DFT (PBEsol) run on LaCoGaSi [Cmcm] finished: unit-cell volume (16 atoms) = 291.3 Å³, volume per atom = 18.21 Å³